First-principles data

DFT (PBEsol) gives Nb2MnCo3 (P63/mmc) a cell volume V (Z = 2) of 148.9 Å³ and a volume per atom of 12.41 Å³.
DFT (r2SCAN) gives Cu2WO6 (P63/mcm) a conventional cell volume of 178.9 Å³ and a number of formula units Z of 2.
r²SCAN+U gives Mg30CrVO32 (P4/mmm, tetragonal) a volume of the unit cell (64 atoms) of 599.7 Å³.
PET-OMat-S (machine-learned potential) gives La2Zn5Al3 (P-4m2, tetragonal) a cell volume of 202.5 Å³, a number of atoms in the cell of 10 and a volume per atom of 20.25 Å³.